First-principles data

Formula	Space group	Theory	Result
cubic Li$_{2}$S	-	r2SCAN	volume of the unit cell (Z = 4) 183.7 Å³; volume per atom 15.31 Å³
rhombohedral Ge$_{3}$ScGaTe$_{6}$	R3m	rVV10	volume of the unit cell (hexagonal axes, Z = 3) 976.5 Å³
orthorhombic Sc$_{3}$TiC$_{2}$	Pmma	r2SCAN	volume of the unit cell (Z = 8) 791.5 Å³
hexagonal BaF$_{2}$	P6$_{3}$/mmc	r2SCAN	volume of the unit cell 100.9 Å³; number of formula units Z 2